[r2SCAN meta-GGA] PbTe [P6₃/mmc, No. 194], +1% uniaxial strain along [0001]: median energy of the optical transitions = 2.652 eV, energy relative to the unstrained cell = 0.584 meV/atom, uniaxial stress, positive in tension = 0.522 GPa
[DFT (PBEsol)] ZnBiNO [P4/nmm, No. 129], at 12 GPa: median energy of the optical transitions = 4.255 eV
[r2SCAN meta-GGA] SrPbHf₂O₆ [Imm2, No. 44]: median energy of the optical transitions = 7.565 eV
[DFT (PBEsol)] CsYbF₃ [Pm3̄m, No. 221] (remark: 4f levels left out): median energy of the optical transitions = 13.68 eV
[r2SCAN meta-GGA] wurtzite BeSe [P63mc]: median energy of the optical transitions = 7.110 eV